Calculated properties

Ag3SrSi (P4/nmm); r²SCAN; E_hull 53 meV/atom; E_coh 3.25 eV/atom; DOS(E_F) 0.48 per eV per atom; Sommerfeld parameter γ from the bare DOS at E_F 5.65 mJ/(mol K²); D_calc 6.72 g/cm³
Yb2CdGe2 (P4/mbm); r²SCAN; E_hull 20 meV/atom; E_coh 3.25 eV/atom; DOS(E_F) 0.83 per eV per atom; Sommerfeld parameter γ from the bare DOS at E_F 9.75 mJ/(mol K²); D_calc 8.92 g/cm³; spin-orbit-corrected formation energy per atom -0.691 eV/atom
PtSmAs (P6_3/mmc); r²SCAN (remark: 4f levels left out); E_hull 0.0 meV/atom; DOS(E_F) 0.26 per eV per atom; Sommerfeld parameter γ from the bare DOS at E_F 1.80 mJ/(mol K²); D_calc 11.09 g/cm³; spin-orbit-corrected formation energy per atom -1.386 eV/atom
Al2ZrSc9 (P4/mmm); r²SCAN; E_hull 58 meV/atom; E_coh 4.23 eV/atom; DOS(E_F) 0.94 per eV per atom; Sommerfeld parameter γ from the bare DOS at E_F 26.8 mJ/(mol K²); D_calc 3.35 g/cm³
C14H16AuS6 (P-1); r²SCAN+rVV10; E_hull 110 meV/atom; E_coh 4.56 eV/atom; DOS(E_F) 0.06 per eV per atom; Sommerfeld parameter γ from the bare DOS at E_F 5.2 mJ/(mol K²); D_calc 2.30 g/cm³; spin-orbit-corrected formation energy per atom -0.036 eV/atom
YCa5 (Cm); r²SCAN; E_hull 53 meV/atom; E_coh 2.37 eV/atom; DOS(E_F) 0.70 per eV per atom; Sommerfeld parameter γ from the bare DOS at E_F 9.96 mJ/(mol K²); D_calc 1.95 g/cm³
SrCaAuSi3 (Fmmm); r²SCAN; E_hull 7 meV/atom; E_coh 4.23 eV/atom; DOS(E_F) 0.12 per eV per atom; Sommerfeld parameter γ from the bare DOS at E_F 1.68 mJ/(mol K²); D_calc 5.04 g/cm³; spin-orbit-corrected formation energy per atom -0.696 eV/atom
PtSbTe (Pmn2_1); r²SCAN+rVV10; E_hull 70 meV/atom; E_coh 4.22 eV/atom; DOS(E_F) 0.52 per eV per atom; Sommerfeld parameter γ from the bare DOS at E_F 3.69 mJ/(mol K²); D_calc 9.94 g/cm³; spin-orbit-corrected formation energy per atom -0.381 eV/atom
Mn4ZnS8 (R-3m); r²SCAN; E_hull 67 meV/atom; E_coh 3.72 eV/atom; DOS(E_F) 0.21 per eV per atom; Sommerfeld parameter γ from the bare DOS at E_F 6.5 mJ/(mol K²); D_calc 3.70 g/cm³
Ti2GeN (R-3m); r²SCAN; E_hull 107 meV/atom; E_coh 5.72 eV/atom; DOS(E_F) 0.55 per eV per atom; Sommerfeld parameter γ from the bare DOS at E_F 5.20 mJ/(mol K²); D_calc 5.85 g/cm³
InAsTe3 (P2_1/m); r²SCAN+rVV10; E_hull 25 meV/atom; E_coh 2.84 eV/atom; DOS(E_F) 0.02 per eV per atom; Sommerfeld parameter γ from the bare DOS at E_F 0.25 mJ/(mol K²); D_calc 6.32 g/cm³; spin-orbit-corrected formation energy per atom -0.190 eV/atom
CsCl-type GaNi; r²SCAN; E_hull 40 meV/atom; E_coh 4.11 eV/atom; DOS(E_F) 0.40 per eV per atom; Sommerfeld parameter γ from the bare DOS at E_F 1.88 mJ/(mol K²); D_calc 8.95 g/cm³
InHf2 (I4/mmm); r²SCAN; E_hull 0.0 meV/atom; E_coh 5.26 eV/atom; DOS(E_F) 0.40 per eV per atom; Sommerfeld parameter γ from the bare DOS at E_F 2.82 mJ/(mol K²); D_calc 11.93 g/cm³; spin-orbit-corrected formation energy per atom -0.226 eV/atom
Cu3BiO4 (Pm-3n); r²SCAN+U; E_hull 136 meV/atom; DOS(E_F) 0.23 per eV per atom; Sommerfeld parameter γ from the bare DOS at E_F 4.32 mJ/(mol K²); D_calc 8.27 g/cm³; spin-orbit-corrected formation energy per atom -0.757 eV/atom
Zn3Pt12Co (P4/mmm); r²SCAN; E_hull 0.0 meV/atom; E_coh 5.14 eV/atom; DOS(E_F) 0.76 per eV per atom; Sommerfeld parameter γ from the bare DOS at E_F 28.6 mJ/(mol K²); D_calc 18.34 g/cm³; spin-orbit-corrected formation energy per atom -0.288 eV/atom
AgSbSe2 (Cm); r²SCAN+rVV10; E_hull 32 meV/atom; E_coh 3.04 eV/atom; DOS(E_F) 0.02 per eV per atom; Sommerfeld parameter γ from the bare DOS at E_F 0.20 mJ/(mol K²); D_calc 6.59 g/cm³; spin-orbit-corrected formation energy per atom -0.194 eV/atom [expt.: AgSbSe2 (Fm-3m): formation enthalpy = -91 kJ/mol (298 K, EMF); AgSbSe2 (halite, Fm-3m): density = 6.6 g/cm³]
Ir5Mo4Mg (P4/mmm); r²SCAN; E_hull 22 meV/atom; E_coh 6.32 eV/atom; DOS(E_F) 0.50 per eV per atom; Sommerfeld parameter γ from the bare DOS at E_F 11.8 mJ/(mol K²); D_calc 15.36 g/cm³; spin-orbit-corrected formation energy per atom -0.326 eV/atom
Ni2B (Fddd); r²SCAN; E_hull 24 meV/atom; E_coh 5.43 eV/atom; DOS(E_F) 0.62 per eV per atom; Sommerfeld parameter γ from the bare DOS at E_F 4.41 mJ/(mol K²); D_calc 8.31 g/cm³ [expt.: Ni2B (I4/mcm): density = 7.9 g/cm³ (298 K)]
RhVNbTa (P4mm); r²SCAN; E_hull 53 meV/atom; E_coh 6.42 eV/atom; DOS(E_F) 0.70 per eV per atom; Sommerfeld parameter γ from the bare DOS at E_F 6.64 mJ/(mol K²); D_calc 11.31 g/cm³; spin-orbit-corrected formation energy per atom -0.300 eV/atom
VRh3 (Pmmn); r²SCAN; E_hull 43 meV/atom; E_coh 5.63 eV/atom; DOS(E_F) 0.85 per eV per atom; Sommerfeld parameter γ from the bare DOS at E_F 8.00 mJ/(mol K²); D_calc 11.1 g/cm³
CsUTiTe5 (Pmma); r²SCAN+rVV10; E_hull 0.0 meV/atom; E_coh 4.05 eV/atom; DOS(E_F) 0.29 per eV per atom; Sommerfeld parameter γ from the bare DOS at E_F 5.52 mJ/(mol K²); D_calc 6.52 g/cm³; spin-orbit-corrected formation energy per atom -1.022 eV/atom
Ba2RhPtGa (P4/nmm); r²SCAN; E_hull 36 meV/atom; E_coh 4.34 eV/atom; DOS(E_F) 0.49 per eV per atom; Sommerfeld parameter γ from the bare DOS at E_F 5.80 mJ/(mol K²); D_calc 7.24 g/cm³; spin-orbit-corrected formation energy per atom -0.696 eV/atom
Zr4C2Te (R-3m); r²SCAN; E_hull 104 meV/atom; E_coh 6.59 eV/atom; DOS(E_F) 0.35 per eV per atom; Sommerfeld parameter γ from the bare DOS at E_F 5.74 mJ/(mol K²); D_calc 6.81 g/cm³; spin-orbit-corrected formation energy per atom -0.835 eV/atom
PtRuTa2 (P4/mmm); r²SCAN; E_hull 49 meV/atom; E_coh 7.48 eV/atom; DOS(E_F) 0.72 per eV per atom; Sommerfeld parameter γ from the bare DOS at E_F 6.76 mJ/(mol K²); D_calc 17.17 g/cm³; spin-orbit-corrected formation energy per atom -0.516 eV/atom